Computed values

DFT (r2SCAN) gives La4NiGe3 (Pmm2) a ΔHf of -0.7 eV/atom.
RPBE gives jeppeite (Ti6K2O13) a unit-cell parameter a of 16.037 angstrom, a lattice parameter b of 3.843 angstrom, a unit-cell parameter c of 9.336 angstrom and a crystallographic angle β of 100.88 degrees.
r2SCAN+rVV10 gives Tl2LiCl3 (Pnma, #62) an energy above the convex hull of 24 meV/atom, an atomisation energy per atom of 3.20 eV/atom, a density of 5.39 g/cm^3 and an E_form (SOC) of -1.434 eV/atom.
DFT (r2SCAN) gives ZnAuSrBa (Amm2, #38) an energy width ΔE of the hyperbolic window of 0.00 eV and an average imaginary part of the interband relative permittivity (800–2500 nm) of 35.
hybrid DFT (HSE06) predicts that ZnMgPb2Te4 (Pm, #6) has a calculated smallest valence-to-conduction band gap at the same k-point of 2.207 eV and a harmonic average of the effective mass of holes over crystal directions of 0.470 m₀.
r2SCAN+rVV10 gives cubic LaCd(111) on a rhombohedral Ga2O3(01-12) substrate a shortest interatomic distance across the interface of 2.31 angstrom and an interface dipole potential step ΔV of -1.11 eV.
DFT (r2SCAN) gives YOF (Pnma) an average Bader volume of Y of 12.1 Å³, an average Bader volume of O of 14.9 Å³ and an average Bader volume of F of 12.2 Å³.
DFT (r2SCAN) gives Cu4RhSc5 (P4/mmm, #123) an EFG Vzz (Rh) of -0.70 ×10²¹ V/m² and a ηQ(Rh) of 0.00.
r2SCAN+U+rVV10 predicts that the (010) surface of Ba2VO4 (P21/c) has a surface energy of 0.8 J/m^2.
r2SCAN+rVV10 gives Ga2MgGeN4 (I-42m, #121) (temperature: 300) a phonon thermal conductivity along the c axis at 300 K from r2SCAN Boltzmann transport calculations of 95.01 W/mK.
r2SCAN+rVV10 predicts that GdKRb2Cl6 (Fm-3m, #225) has an occupied Gd 4f band center relative to the valence band maximum of -2.47 eV, a number of electrons in occupied 3p states per Cl atom of 5.6 and an occupied Cl 3p band center relative to the valence band maximum of -0.85 eV.
DFT (r2SCAN) gives Mg2Ni3Cu (R-3m) a B0 of 129 GPa.